Ba₂Rh₁₂Si₇ (barium rhodium silicide) (P6̄)
functional: r2SCAN
energy above hull: 38 meV/atom
cohesive energy: 5.65 eV/atom
states at Fermi level: 0.51 per eV per atom
unenhanced Sommerfeld coefficient: 25.4 mJ/(mol K²)
density: 8.68 g/cm³

Hf-Ti-Nb compound HfTiNb (P3̄m1)
functional: r2SCAN
energy above hull: 68 meV/atom
cohesive energy: 5.77 eV/atom
states at Fermi level: 0.98 per eV per atom
unenhanced Sommerfeld coefficient: 6.90 mJ/(mol K²)
density: 9.22 g/cm³
formation energy with spin-orbit coupling: 0.055 eV/atom

Sc-Zn-Al compound ScZn₁₇Al (R3m)
functional: r2SCAN
energy above hull: 37 meV/atom
cohesive energy: 1.79 eV/atom
states at Fermi level: 0.22 per eV per atom
unenhanced Sommerfeld coefficient: 9.7 mJ/(mol K²)
density: 6.86 g/cm³

Cs₂U₃OsO₁₂ (cesium uranium osmium oxide) (R3̄m)
functional: r2SCAN
energy above hull: 20 meV/atom
cohesive energy: 6.10 eV/atom
states at Fermi level: 0.51 per eV per atom
unenhanced Sommerfeld coefficient: 21.8 mJ/(mol K²)
density: 6.92 g/cm³
formation energy with spin-orbit coupling: -2.808 eV/atom

Co-Ni compound Co₂Ni₁₃ (P1̄)
functional: r2SCAN
energy above hull: 8 meV/atom
cohesive energy: 4.66 eV/atom
states at Fermi level: 1.03 per eV per atom
unenhanced Sommerfeld coefficient: 36.5 mJ/(mol K²)
density: 9.26 g/cm³

WPt₂Si₃ (tungsten platinum silicide) (Pmc2₁)
functional: r2SCAN
energy above hull: 0.0 meV/atom
cohesive energy: 6.11 eV/atom
states at Fermi level: 0.17 per eV per atom
unenhanced Sommerfeld coefficient: 2.34 mJ/(mol K²)
density: 12.36 g/cm³
formation energy with spin-orbit coupling: -0.523 eV/atom

BaCoP (barium cobalt phosphide) (P4/nmm)
functional: r²SCAN+rVV10
energy above hull: 74 meV/atom
cohesive energy: 4.40 eV/atom
states at Fermi level: 0.46 per eV per atom
unenhanced Sommerfeld coefficient: 3.27 mJ/(mol K²)
density: 5.15 g/cm³

K4Ac3CdO8 (C2/m)
functional: r2SCAN
energy above hull: 81 meV/atom
cohesive energy: 4.67 eV/atom
states at Fermi level: 0.49 per eV per atom
unenhanced Sommerfeld coefficient: 18.2 mJ/(mol K²)
density: 5.85 g/cm³
formation energy with spin-orbit coupling: -2.312 eV/atom

La-Ag-Zn compound LaAg₇Zn₅ (Imm2)
functional: r2SCAN
energy above hull: 5 meV/atom
cohesive energy: 2.58 eV/atom
states at Fermi level: 0.38 per eV per atom
unenhanced Sommerfeld coefficient: 11.6 mJ/(mol K²)
density: 8.93 g/cm³

Pt₃Sb (platinum antimonide) (Cmmm)
functional: r2SCAN
energy above hull: 122 meV/atom
cohesive energy: 5.04 eV/atom
states at Fermi level: 0.60 per eV per atom
unenhanced Sommerfeld coefficient: 5.68 mJ/(mol K²)
density: 17.29 g/cm³
formation energy with spin-orbit coupling: -0.100 eV/atom

Y-Ti-Au compound YTiAu₆ (Pmm2)
functional: r2SCAN
energy above hull: 30 meV/atom
cohesive energy: 4.21 eV/atom
states at Fermi level: 0.40 per eV per atom
unenhanced Sommerfeld coefficient: 7.52 mJ/(mol K²)
density: 14.91 g/cm³
formation energy with spin-orbit coupling: -0.558 eV/atom

Zr-Ni-Ga compound Zr₂Ni₃Ga (P6₃/mmc)
functional: r2SCAN
energy above hull: 54 meV/atom
cohesive energy: 5.21 eV/atom
states at Fermi level: 0.72 per eV per atom
unenhanced Sommerfeld coefficient: 10.26 mJ/(mol K²)
density: 8.23 g/cm³

BaCu2Si (R3m)
functional: r2SCAN
energy above hull: 39 meV/atom
cohesive energy: 3.88 eV/atom
states at Fermi level: 0.46 per eV per atom
unenhanced Sommerfeld coefficient: 4.32 mJ/(mol K²)
density: 5.62 g/cm³

NaPuAsO (P4/nmm)
functional: r2SCAN
energy above hull: 102 meV/atom
cohesive energy: 4.31 eV/atom
states at Fermi level: 0.43 per eV per atom
unenhanced Sommerfeld coefficient: 4.08 mJ/(mol K²)
density: 7.85 g/cm³
formation energy with spin-orbit coupling: -1.817 eV/atom

Ba8PtN2 (C2/m)
functional: r²SCAN+rVV10
energy above hull: 60 meV/atom
cohesive energy: 3.53 eV/atom
states at Fermi level: 0.46 per eV per atom
unenhanced Sommerfeld coefficient: 11.9 mJ/(mol K²)
density: 3.98 g/cm³
formation energy with spin-orbit coupling: -0.469 eV/atom

Hf-Pd-Cu compound Hf₂Pd₄Cu₃ (C2/m)
functional: r2SCAN
energy above hull: 74 meV/atom
cohesive energy: 5.06 eV/atom
states at Fermi level: 0.44 per eV per atom
unenhanced Sommerfeld coefficient: 9.36 mJ/(mol K²)
density: 12.05 g/cm³
formation energy with spin-orbit coupling: -0.529 eV/atom

La-Sn compound La₇Sn (Fm3̄m)
functional: r2SCAN
energy above hull: 56 meV/atom
cohesive energy: 4.07 eV/atom
states at Fermi level: 1.22 per eV per atom
unenhanced Sommerfeld coefficient: 23.12 mJ/(mol K²)
density: 6.69 g/cm³
formation energy with spin-orbit coupling: -0.221 eV/atom

Sc-Ni-In compound Sc₈Ni₂In (C2/m)
functional: r2SCAN
energy above hull: 61 meV/atom
cohesive energy: 4.26 eV/atom
states at Fermi level: 0.74 per eV per atom
unenhanced Sommerfeld coefficient: 19.2 mJ/(mol K²)
density: 4.14 g/cm³

EuMnNH₂ (P4/mmm)
functional: r2SCAN
energy above hull: 0.0 meV/atom
cohesive energy: 3.67 eV/atom
states at Fermi level: 0.44 per eV per atom
unenhanced Sommerfeld coefficient: 5.15 mJ/(mol K²)
density: 7.25 g/cm³

Hf-Ru-Rh compound Hf₆Ru₅Rh (Immm)
functional: r2SCAN
energy above hull: 17 meV/atom
cohesive energy: 7.12 eV/atom
states at Fermi level: 0.37 per eV per atom
unenhanced Sommerfeld coefficient: 10.4 mJ/(mol K²)
density: 13.75 g/cm³
formation energy with spin-orbit coupling: -0.871 eV/atom

Ti₂NbGe (titanium niobium germanide) (P4/mmm)
functional: r2SCAN
energy above hull: 93 meV/atom
cohesive energy: 5.33 eV/atom
states at Fermi level: 0.77 per eV per atom
unenhanced Sommerfeld coefficient: 7.28 mJ/(mol K²)
density: 6.63 g/cm³

Zr₂TaC₃ (zirconium tantalum carbide) (I4/mmm)
functional: r2SCAN
energy above hull: 30 meV/atom
cohesive energy: 7.94 eV/atom
states at Fermi level: 0.21 per eV per atom
unenhanced Sommerfeld coefficient: 3.06 mJ/(mol K²)
density: 8.96 g/cm³
formation energy with spin-orbit coupling: -0.907 eV/atom

Cr3TaS8 (R-3m)
functional: r2SCAN
energy above hull: 87 meV/atom
cohesive energy: 4.39 eV/atom
states at Fermi level: 0.53 per eV per atom
unenhanced Sommerfeld coefficient: 15.0 mJ/(mol K²)
density: 4.34 g/cm³
formation energy with spin-orbit coupling: -0.888 eV/atom

Ce₂PuN₂Se₂ (C2/m)
functional: r2SCAN
energy above hull: 0.0 meV/atom
cohesive energy: 5.64 eV/atom
states at Fermi level: 0.40 per eV per atom
unenhanced Sommerfeld coefficient: 6.65 mJ/(mol K²)
density: 7.76 g/cm³

Ba₂Ni₅Ge₄ (barium nickel germanide) (C2/m)
functional: r2SCAN
energy above hull: 2 meV/atom
cohesive energy: 4.37 eV/atom
states at Fermi level: 0.60 per eV per atom
unenhanced Sommerfeld coefficient: 15.5 mJ/(mol K²)
density: 6.78 g/cm³

Ba-Pt-Cu compound Ba₂PtCu (P2₁/m)
functional: r2SCAN
energy above hull: 68 meV/atom
cohesive energy: 3.89 eV/atom
states at Fermi level: 0.58 per eV per atom
unenhanced Sommerfeld coefficient: 5.52 mJ/(mol K²)
density: 7.19 g/cm³
formation energy with spin-orbit coupling: -0.448 eV/atom

Ba-Pd-In compound BaPd₂In (Pmmn)
functional: r2SCAN
energy above hull: 0.0 meV/atom
cohesive energy: 3.86 eV/atom
states at Fermi level: 0.34 per eV per atom
unenhanced Sommerfeld coefficient: 3.20 mJ/(mol K²)
density: 7.45 g/cm³

Ba-In-Bi compound Ba₃In₄Bi₂ (C2/m)
functional: r²SCAN+rVV10
energy above hull: 83 meV/atom
cohesive energy: 3.19 eV/atom
states at Fermi level: 0.20 per eV per atom
unenhanced Sommerfeld coefficient: 4.23 mJ/(mol K²)
density: 6.79 g/cm³
formation energy with spin-orbit coupling: -0.704 eV/atom

Ti3Ru4Al (I4/mmm)
functional: r2SCAN
energy above hull: 0.0 meV/atom
cohesive energy: 6.22 eV/atom
states at Fermi level: 0.33 per eV per atom
unenhanced Sommerfeld coefficient: 6.24 mJ/(mol K²)
density: 8.45 g/cm³

US₄I (P1̄)
functional: r²SCAN+rVV10
energy above hull: 27 meV/atom
cohesive energy: 4.20 eV/atom
states at Fermi level: 0.19 per eV per atom
unenhanced Sommerfeld coefficient: 2.70 mJ/(mol K²)
density: 5.20 g/cm³
formation energy with spin-orbit coupling: -0.910 eV/atom

Ba-Ag-Al compound BaAg₂Al₂ (P4/nmm)
functional: r2SCAN
energy above hull: 94 meV/atom
cohesive energy: 3.20 eV/atom
states at Fermi level: 0.59 per eV per atom
unenhanced Sommerfeld coefficient: 6.95 mJ/(mol K²)
density: 5.69 g/cm³

Rb3Np2ZrSe6 (C2/m)
functional: r²SCAN+rVV10
energy above hull: 30 meV/atom
cohesive energy: 4.57 eV/atom
states at Fermi level: 0.25 per eV per atom
unenhanced Sommerfeld coefficient: 7.1 mJ/(mol K²)
density: 5.93 g/cm³
formation energy with spin-orbit coupling: -1.661 eV/atom